Simulation summary

Formula	Symmetry	System	Functional	Result
Br2 Ge1 I1 Rb1	#11	-	r2SCAN+SOC	spin splitting of the valence band 0.00 meV; spin-splitting coefficient αVB 0.00 eV Å; spin splitting ΔCB 0.00 meV; spin-splitting parameter α of the conduction band 0.00 eV Å
Ba1 O6 Ta2	#162	at a temperature of 600 K	DFT (r2SCAN)	heat-carrier mean free path (median) 4.8 nm; median group speed of heat-conducting phonon modes 2.2 km/s; median relaxation time τ of the heat carriers 2.5 ps